DFT results

* rhombohedral BeO$_{3}$Pd [R$\bar{3}$c]: r2SCAN total magnetic moment per formula unit 0.00 μB
* PbBr2 [P21/c]: HSEsol total magnetic moment per formula unit 0.00 μB
* hexagonal CoCu [P6$_{3}$/mmc]: LDA (remark: another spin order may be lower) total magnetic moment per formula unit 1.51 μB
* tetragonal Fe$_{2}$LuSi$_{3}$ [I4/mmm]: PBE (remark: another spin order may be lower) total magnetic moment per formula unit 1.0 μB